Calculated properties

r2SCAN gives orthorhombic Ca2PdRuSn4 in Amm2, No. 38 a volume of the unit cell of 361.1 Å³ and a number of atoms in the cell of 16.

PBEsol predicts that orthorhombic ordered AlP0.875As0.125 in Pmm2, No. 25 has a volume of the unit cell of 333.1 Å³ and a number of atoms in the cell of 16.

PBEsol gives hexagonal CrP2 in P-6m2, No. 187 a volume of the unit cell of 41.83 Å³ and a number of atoms in the cell of 3.

rMS-RPBEl gives cubic Al6Mg2N in Fm-3m, No. 225 a volume of the unit cell of 590.5 Å³ and a number of formula units Z of 4.